Calculated properties

formula	symmetry	case	functional	remark	result
Ni2Ge	P63/mmc	As replacing Ni (11-fold site), 1 in 24	HSEsol	-	DOS near E_F (about ±0.4 eV) 0.306 states/eV per atom
HfRh2Co	P4/mmm	neutral Co antisite on the Hf site, 32-atom cell	PBEsol	doubtful: it relaxed to a cell whose proportions differ from the given one's by over 8%	DOS near E_F (about ±0.4 eV) 1.188 states/eV per atom; DOS spin polarization near E_F -5.18 %; net spin magnetic moment per cell 5.942 μ_B; maximum spin magnetic moment on a single atom 1.868 μ_B
Au3Li	Fmmm	-	optB88-vdW	-	DOS near E_F (about ±0.4 eV) 0.236 states/eV per atom
B2Al5As4Bi3	R3m	on the lattice of B2Al5As4Sb3	PBEsol	-	DOS near E_F (about ±0.4 eV) 0.153 states/eV per atom